Calculated properties

[r2SCAN+rVV10] ZnLa3N [#127]: unit cell volume = 255.5 Å³, number of formula units Z = 2
[WC] YCu2Ga2 [I4/mmm]: unit cell volume (10 atoms) = 167.2 Å³